Compound; Symmetry; Method; Remark; Result
Si₆CSnGe₄; Cm; GFN1-xTB (tight binding); -; "unit cell volume 505.2 Å³; number of formula units Z 2"
HfAuCuAl; F4̄3m; HISS; -; "unit cell volume 262.3 Å³; number of atoms in the cell 16; volume per atom 16.39 Å³"
N; R-3c; r2SCAN+D3(BJ); doubtful: two programs disagree under rev-vdW-DF2; "unit cell volume (hexagonal axes, 48 atoms) 919.4 Å³; volume per atom 19.15 Å³"
wurtzite boron nitride; -; rSCAN; -; unit cell volume (4 atoms) 23.41 Å³
MgGa4; I4/m; MACE-MPA-0 (machine-learned potential); -; unit cell volume (10 atoms) 188.0 Å³
SnC (tin carbide); P6₃mc; PET-OMat-S (machine-learned potential); -; "unit cell volume (8 atoms) 131.2 Å³; volume per atom 16.40 Å³"
ordered Zr₀.₅Ti₀.₅O₂; Pmn2₁; DFT (r2SCAN); -; "unit cell volume 227.2 Å³; number of atoms in the cell 12"
Nb₄CrMoB₄; P4/m; PET-OMat-S (machine-learned potential); -; "unit cell volume 119.9 Å³; number of atoms in the cell 10"
Ni₁₅CuZn₄; P4/mmm; DFT (r2SCAN); -; "unit cell volume 219.0 Å³; number of atoms in the cell 20"
RhRuBr₆; P3̄1m; r2SCAN+rVV10; -; unit cell volume (8 atoms) 215.3 Å³
BaS₆; C2/c; DFT (PBEsol); -; "unit cell volume 715.7 Å³; number of atoms in the cell 28"
Ta2WMn; Fm-3m; PET-OMat-S (machine-learned potential); -; unit cell volume (16 atoms) 253.1 Å³
NaLaIn₂Cl₆; R3; r2SCAN+rVV10; -; unit cell volume (hexagonal axes, 30 atoms) 910.8 Å³
KCuCl₃ (potassium copper trichloride); Pnma; DFT (r2SCAN); -; "unit cell volume 470.8 Å³; number of atoms in the cell 20; volume per atom 23.54 Å³"
In₂Ga₂Te₅Se; Cm; r2SCAN+D3(BJ); -; "unit cell volume (20 atoms) 623.3 Å³; volume per atom 31.16 Å³"
Nb₄Fe₅Ge₃; Amm2; DFT (r2SCAN); -; unit cell volume (24 atoms) 339.1 Å³